compound, symmetry, method, result
Ir2AgPt3Ni2Al8, "Amm2, no. 38", DFT (r2SCAN), unit cell volume 439.8 Å³; number of atoms in the cell 32; volume per atom 13.74 Å³
SrRu2Se6, "P-31m, no. 162", AM05, unit cell volume 199.9 Å³; number of atoms in the cell 9
Cs2CoSe2, "Ibam, no. 72", r2SCAN+rVV10, cell volume (Z = 4) 685.2 Å³; volume per atom 34.26 Å³
PbGeS3, "P21/c, no. 14", DFT (r2SCAN), conventional cell volume (20 atoms) 543.6 Å³
Rb3LaI6, "C2/m, no. 12", DFT-PBEsol, cell volume V 1017 Å³; number of atoms in the cell 20; volume per atom 50.85 Å³
CaAlSi, "P4/nmm, no. 129", DFT (r2SCAN), volume of the unit cell 125.8 Å³; number of formula units Z 2
LaH3, Fm-3m, r2SCAN+rVV10, volume of the conventional unit cell 171.4 Å³; number of formula units Z 4
AuIn2, "Fm-3m, no. 225", AM05, cell volume (Z = 4) 279.7 Å³
MnCrF7, "Imma, no. 74", r2SCAN+U, unit cell volume (36 atoms) 465.1 Å³
Zr2Sn2C, "R-3m, no. 166", DFT-PBE, "unit cell volume (hexagonal axes, 15 atoms) 299.5 Å³; volume per atom 19.97 Å³"
4H-ZnS, "P63mc, no. 186", DFT-PBEsol, conventional cell volume 153.9 Å³; number of formula units Z 4
ZrIr2Zn, "P4/mmm, no. 123", hybrid DFT (HSE06), unit-cell volume (Z = 1) 61.72 Å³
RuMoCSi, P3m1, DFT (r2SCAN), cell volume 48.30 Å³; number of atoms in the cell 4
TiPdSi2, "Pmc21, no. 26", DFT-PBE, unit cell volume 119.9 Å³; number of formula units Z 2; volume per atom 14.99 Å³
CsCl-type TaRu, -, LDA+SOC, volume of the conventional unit cell (Z = 1) 30.47 Å³
PdPt3SiGe3, "Pm, no. 6", SevenNet-0 (machine-learned potential), unit cell volume 131.6 Å³; number of formula units Z 1
AlBr3, "P21/c, no. 14", rVV10, cell volume V 512.6 Å³; number of formula units Z 4
Li4UO5, "I4/m, no. 87", r2SCAN+U, cell volume (Z = 2) 199.0 Å³; volume per atom 9.950 Å³
Pb2SeS3, Pm, hybrid DFT (HSE06), volume of the conventional unit cell 173.6 Å³; number of formula units Z 1; volume per atom 28.93 Å³
TaReS2Te2, "P-6m2, no. 187", PBE+D3(BJ), cell volume V 119.7 Å³; number of atoms in the cell 6
CaNi2GeAs, "I4mm, no. 107", DFT (r2SCAN), volume of the conventional unit cell (Z = 2) 163.0 Å³
MgCdZn2Te2S2, "P2, no. 3", PET-OMAD-S (machine-learned potential), unit cell volume 205.6 Å³; number of atoms in the cell 8; volume per atom 25.70 Å³
Ca4Cd3Ag, "Im-3m, no. 229", DFT (r2SCAN), volume of the conventional unit cell (Z = 2) 434.4 Å³
CuGaSi2, "Imm2, no. 44", DFT (r2SCAN), cell volume V (Z = 4) 285.3 Å³